Computed values

[GGA-PBEsol] MgMoO4 (C2/c): unit cell volume = 270.3 Å³, number of atoms in the cell = 24
[GGA-PBEsol] ordered In0.5Ga0.5N (P-4m2): unit cell volume (4 atoms) = 53.25 Å³
[rev-vdW-DF2] WMoO6 (Pm): unit cell volume (8 atoms) = 101.8 Å³
[r2SCAN+rVV10] SrTe2Cl (Cmcm): unit cell volume = 483.2 Å³, number of atoms in the cell = 16